Simulation summary

compound; space group; theory; remark; heat of formation [eV per atom]; observed
CsFeSiO4; F-43m; r2SCAN+U; -; -2.4; -
K5Au4Se8Cl; #83; DFT (r2SCAN); -; -0.8; -
wolframite-type gallium orthotantalate; -; HSEsol; -; -2.6; -
NaMn2AlO6; C2/m; r2SCAN+rVV10; -; -2.4; -
Rb2AuScI6; #225; r2SCAN+rVV10; -; -1.2; -
Eu2SeS; R-3m; DFT-PBE; -; -2.1; -
Li2IrPt; #166; r2SCAN+rVV10; -; -0.4; -
BaAg2ZrSe4; #23; DFT (r2SCAN); -; -1.2; -
BaCdP2O7; P-1; r2SCAN+rVV10; -; -2.6; -
NaZnP; F-43m; DFT (r2SCAN); -; -0.4; -
ArNi2F6; #227; r2SCAN+rVV10; -; -1.7; -
ScVO4 (scandium orthovanadate); #215; DFT (r2SCAN); -; -3.0; -
NeCs2PdI6; #225; r2SCAN+rVV10; -; -0.8; -
Cs2Cd(CO3)2; #166; hybrid DFT (HSE06); -; -1.6; -
K2PdF4; P4/mmm; TPSS; doubtful: it includes the strain energy of another functional's geometry; -2.1; -
V2OCl2; #164; r2SCAN+rVV10; -; -1.9; -
RbN3 (rubidium azide); #123; r2SCAN+rVV10; -; -0.2; RbN3 (I4/mcm): formation enthalpy = -0.42 kJ/mol (298 K)
Ca2Pt6B3; #187; DFT (r2SCAN); -; -0.7; -
Lu3PS3; #47; DFT (r2SCAN); -; -2.1; -
Ba2BC2N2(CN); #8; DFT (r2SCAN); -; -0.5; -
Ti6BSi2; #189; DFT (r2SCAN); -; -0.7; -
BaBeSiO4; #8; DFT (r2SCAN); -; -3.2; -
U4C3As2; C2/m; DFT (r2SCAN); -; -0.6; -
La3Pr2Au4; #193; DFT (r2SCAN); -; -0.7; -
TlSn2Br5; I4/mcm; r2SCAN+rVV10; -; -0.9; -
K3NaOs2O9; P63/mmc; DFT (r2SCAN); -; -1.5; -
BiOF (bismuth oxide fluoride); #107; DFT-PBE; -; -1.7; -
SrGa4; #139; r2SCAN+rVV10; -; -0.5; -
Ca2ReN3; #36; DFT-PBE; -; -0.7; -
As2O3 (diarsenic trioxide); #216; r2SCAN+D4; -; -0.8; As2O3 (phase not stated): formation enthalpy = -656.8 kJ/mol
LiLa2RuO6; #86; DFT (r2SCAN); -; -2.7; -
α-CsHF2; I4/mcm; DFT-PBEsol; -; -2.3; formation enthalpy = -903.9 kJ/mol (298.15 K)